Compound	Symmetry	Case	Method	Remark	Result
V2CaO5	Pmmn, no. 59	evaluated at temperature T = 300 K	r2SCAN+U	-	a-axis lattice thermal conductivity 8.2 W/(m·K); κ_L along b 6.6 W/(m·K); lattice part of the thermal conductivity along c 4.4 W/(m·K)
tin monosulfide monolayer contacted by ruthenium (10-11)	-	-	r2SCAN+rVV10 with HSE06 band edges	the sheet didn't stay whole; this method failed a lab check: a barrier's change between two contacts, against spectra	barrier height Φ_Bn 0.822 eV; barrier height Φ_Bp 1.316 eV
Al3CoAg2	P4/mmm, no. 123	-	PBEsol+DMFT	-	largest long-lived d-shell local moment in the paramagnetic state 0.353 μ_B; largest instantaneous d-shell magnetic moment 1.343 μ_B; quasiparticle mass enhancement 1.504
Zn2Ba3Si4	C2/m, no. 12	-	r²SCAN	-	T_c (μ* = 0.10) 0.00 K; T_c (μ* = 0.16) 0.00 K